Computed values

We ran r2SCAN on Mg₃Ga₂S₆ (magnesium gallium sulfide) (space group R3, rhombohedral) and found that its powder SHG coefficient is 6.57 pm/V, its d_max for E(2ω) ∥ E(ω) is 9.77 pm/V and its Miller δ is 0.171 pm/V.

We ran r2SCAN on NaCu₂NbS₄ (sodium copper niobium sulfide) (space group Ama2, orthorhombic) and found that its powder SHG coefficient is 6.29 pm/V, its d_max for E(2ω) ∥ E(ω) is 9.45 pm/V and its Miller δ is 0.115 pm/V.

We ran r2SCAN on AgGaSnTe₄ (silver gallium tin telluride) (space group I4̄, tetragonal) and found that its powder SHG coefficient is 171 pm/V, its d_max for E(2ω) ∥ E(ω) is 233 pm/V and its Miller δ is 0.196 pm/V.

When LaF₃ (lanthanum fluoride) (space group P6₃cm, hexagonal) is calculated with r2SCAN, the powder SHG coefficient is 0.05 pm/V, the d_max for E(2ω) ∥ E(ω) is 0.05 pm/V and the Miller δ is 0.009 pm/V.

We ran r2SCAN on AgZnAsS₃ (space group Cc, monoclinic) and found that its powder SHG coefficient is 18.1 pm/V, its d_max for E(2ω) ∥ E(ω) is 23.4 pm/V and its Miller δ is 0.070 pm/V.

We ran r2SCAN on AgCuS (silver copper sulfide) (space group Pnma, orthorhombic) and found that its powder SHG coefficient is 0.00 pm/V and its d_max for E(2ω) ∥ E(ω) is 0.00 pm/V.

When ordered Ba₀.₅Ca₁.₅Si₅O₃N₆ (space group P1, triclinic) is calculated with r2SCAN, the powder SHG coefficient is 1.17 pm/V, the d_max for E(2ω) ∥ E(ω) is 2.31 pm/V and the Miller δ is 0.062 pm/V.

When Ag₂GeS₃ (space group Cmc2₁, orthorhombic) is calculated with r2SCAN, the powder SHG coefficient is 27.4 pm/V, the d_max for E(2ω) ∥ E(ω) is 29.9 pm/V and the Miller δ is 0.116 pm/V.

When stibnite Sb₂S₃ is calculated with r2SCAN+rVV10, the powder SHG coefficient is 0.00 pm/V and the d_max for E(2ω) ∥ E(ω) is 0.00 pm/V.

We ran r2SCAN on ordered K₀.₅Li₀.₅NH₂SO₃ (space group P2₁, monoclinic) and found that its powder SHG coefficient is 0.18 pm/V, its d_max for E(2ω) ∥ E(ω) is 0.24 pm/V and its Miller δ is 0.093 pm/V.

We ran r2SCAN on ordered AlAs₀.₅P₀.₅ (space group I4̄2d, tetragonal) and found that its powder SHG coefficient is 17.1 pm/V, its d_max for E(2ω) ∥ E(ω) is 23.3 pm/V and its Miller δ is 0.055 pm/V.

When r-BN (space group R3m, rhombohedral) is calculated with r2SCAN, the powder SHG coefficient is 10.0 pm/V, the d_max for E(2ω) ∥ E(ω) is 14.4 pm/V and the Miller δ is 0.415 pm/V.